Calculated properties

r2SCAN run on HgAl₂S₄ in I4̄ (remark: signs depend on the cell's orientation) finished: piezoelectric matrix element d14 (strain-charge form) = 10.4 pC/N, piezoelectric matrix element d15 (strain-charge form) = -6.4 pC/N, piezoelectric matrix element d31 (strain-charge form) = -4.8 pC/N, piezoelectric matrix element d36 (strain-charge form) = 7.9 pC/N
r²SCAN+rVV10 and r²SCAN run on NH3 in P213 (remark: signs depend on the cell's orientation) finished: piezoelectric matrix element d14 (strain-charge form) = -19.0 pC/N
r2SCAN run on Zn₃Al₂SeS₅ in R3 (remark: signs depend on the cell's orientation) finished: piezoelectric matrix element d11 (strain-charge form) = 0.2 pC/N, piezoelectric matrix element d14 (strain-charge form) = 0.9 pC/N, piezoelectric matrix element d15 (strain-charge form) = -4.9 pC/N, piezoelectric matrix element d22 (strain-charge form) = -0.1 pC/N, piezoelectric matrix element d31 (strain-charge form) = -1.2 pC/N, piezoelectric matrix element d33 (strain-charge form) = 1.8 pC/N
r²SCAN+U and HSE06 run on PdVO4 in I41md (remark: signs depend on the cell's orientation) finished: piezoelectric matrix element d15 (strain-charge form) = 1.0 pC/N, piezoelectric matrix element d31 (strain-charge form) = -1.5 pC/N, piezoelectric matrix element d33 (strain-charge form) = 2.2 pC/N
r²SCAN and HSE06 run on Tb3FeGaS7 in P63 (remark: signs depend on the cell's orientation) finished: piezoelectric matrix element d14 (strain-charge form) = -0.2 pC/N, piezoelectric matrix element d15 (strain-charge form) = 4.0 pC/N, piezoelectric matrix element d31 (strain-charge form) = 4.3 pC/N, piezoelectric matrix element d33 (strain-charge form) = -13.5 pC/N
r2SCAN run on KBiP₂S₆ in P2₁ (remark: signs depend on the cell's orientation) finished: piezoelectric matrix element d14 (strain-charge form) = 8.0 pC/N, piezoelectric matrix element d16 (strain-charge form) = -44.0 pC/N, piezoelectric matrix element d21 (strain-charge form) = -11.3 pC/N, piezoelectric matrix element d22 (strain-charge form) = -77.4 pC/N, piezoelectric matrix element d23 (strain-charge form) = 35.1 pC/N, piezoelectric matrix element d25 (strain-charge form) = -13.3 pC/N
r²SCAN+rVV10 and r²SCAN run on MgGaAlTeSe₃ in P1 (remark: signs depend on the cell's orientation) finished: piezoelectric matrix element d11 (strain-charge form) = 1.2 pC/N, piezoelectric matrix element d12 (strain-charge form) = -0.9 pC/N, piezoelectric matrix element d13 (strain-charge form) = 0.2 pC/N, piezoelectric matrix element d14 (strain-charge form) = -3.8 pC/N, piezoelectric matrix element d15 (strain-charge form) = 0.7 pC/N, piezoelectric matrix element d16 (strain-charge form) = -0.2 pC/N
r²SCAN and HSE06 run on Cu2Sc2O5 in Pna21 (remark: signs depend on the cell's orientation) finished: piezoelectric matrix element d15 (strain-charge form) = -0.1 pC/N, piezoelectric matrix element d24 (strain-charge form) = 0.0 pC/N, piezoelectric matrix element d31 (strain-charge form) = -0.5 pC/N, piezoelectric matrix element d32 (strain-charge form) = -0.1 pC/N, piezoelectric matrix element d33 (strain-charge form) = 0.1 pC/N